First-principles data

We ran WC on Ru substituting for Nb in Nb [Im-3m] (1 in 32) (remark: doubtful: it includes the strain energy of another functional's geometry) and found that its substitution energy E_sub is -0.95 eV. We ran WC on Cu substituting for Ca in Ca6MoO8 [I4/mmm] (1 in 12) (remark: doubtful: it includes the strain energy of another functional's geometry) and found that its substitution energy E_sub is 4.94 eV. When Li at the Ag position (6-fold site) in Zr3Ag3S8 [R-3m] (1 of 6 replaced) is calculated with PET-OMat-S (machine-learned potential), the substitution energy E_sub is -2.07 eV. When Co substituting for Pt (10-fold site) in YScPt2 [P21/m] (1 in 16) is calculated with DFT (PBEsol), the substitution energy E_sub is 2.12 eV.